Calculated properties

Formula	Space group	System	Theory	Remark	Result
Ni20V3B6	Fm-3m	-	r2SCAN meta-GGA	-	electric field gradient (EFG) Vzz at boron nuclei 0.29 ×10²¹ V/m²; (Vxx − Vyy)/Vzz at the B site 0.00; modulus of the boron nuclear quadrupole coupling e²Qq/h 0.281 MHz; highest zero-field quadrupole resonance frequency of the B nuclei 0.141 MHz
TaNi2In	Fm-3m	-	HSE06 hybrid DFT	-	c44 104.3 GPa; polycrystalline Poisson's ratio ν (Hill average) 0.335; polycrystalline P-wave velocity 4.902 km/s; transverse elastic wave velocity in the polycrystal 2.444 km/s; ΘD (elastic) 336.1 K
Zn2Ni3Ta	P4/mmm	-	r2SCAN meta-GGA	-	unscreened intraband plasma energy 5.28 eV; smallest eigenvalue of the unscreened plasma frequency tensor 5.02 eV; lowest plasmon energy 14.55 eV; localized surface plasmon resonance quality factor −ε1/ε2 at 633 nm 0.47; percentage of solar radiation absorbed by an opaque slab 37 %; daylight transmission at 10 nm thickness 30 %
InLaBr4	R-3m	-	r2SCAN+rVV10	-	E above hull 78 meV per atom; crystal binding energy relative to isolated atoms 3.84 eV atom⁻¹; calculated density 4.64 g/cm³
AlLa3O6	Cmc2_1	N-on-O substitution (N_O), 4a position (0, 0.45, 0.69), optimal growth conditions for forming this defect	r2SCAN with HSE06 band edges	further charges may be stable	energy of formation for net charge +3 with the electron chemical potential at the VBM -2.62 eV; energy of formation for net charge +2 with the electron chemical potential at the VBM -1.35 eV; energy of formation for net charge 0 with the electron chemical potential at the VBM 1.80 eV; energy of formation for net charge -1 with the electron chemical potential at the VBM 4.23 eV
CoC2O4·2H2O	C2/c	-	r2SCAN+U+rVV10	-	electron effective mass along a direction 9° from [101] 3.3 m₀; electron effective mass along a direction 3° from [10−1] 5.6 m₀; me* along b 8.0 m₀
LuSmS3	Cmcm	-	r2SCAN meta-GGA	-	electric field gradient (EFG) Vzz at lutetium nuclei -8.21 ×10²¹ V/m²; (Vxx − Vyy)/Vzz at the Lu site 0.32; modulus of the lutetium nuclear quadrupole coupling e²Qq/h 693 MHz; highest zero-field quadrupole resonance frequency of the Lu nuclei 147 MHz
Ba2ZnSc(BO3)3	P-1	-	r2SCAN meta-GGA	-	E above hull 0.0 meV per atom; crystal binding energy relative to isolated atoms 6.30 eV atom⁻¹; calculated density 4.49 g/cm³
Al4SiO8	C2/m	interstitial Si	HSE06 hybrid DFT	-	charge-state transition level (4+/2+) referenced to the VBM 2.89 eV; charge-state transition level (4+/2+) under the CBM 3.74 eV; charge-state transition level (2+/0) referenced to the VBM 4.19 eV; charge-state transition level (2+/0) under the CBM 2.44 eV; charge-state transition level (0/-) referenced to the VBM 5.87 eV; charge-state transition level (0/-) under the CBM 0.76 eV
LaB6	Pm-3m	-	r2SCAN meta-GGA	-	partial DOS of La 5d states at EF per eV and La atom 0.25; partial DOS of La 4f states at EF per eV and La atom 0.15; partial DOS of B 2p states at EF per eV and B atom 0.060
ZnCdSi2As4	I-4	+1% (100) biaxial strain	DFT (PBEsol)	-	min. optical phonon freq. at Γ (imag. as negative) 57.46 cm-1
Sr2YbSbO6	P21/c	at 600 K	r2SCAN meta-GGA	-	frequency at 50% cumulative lattice thermal conductivity 57 cm-1; frequency at 90% cumulative lattice thermal conductivity 171 cm-1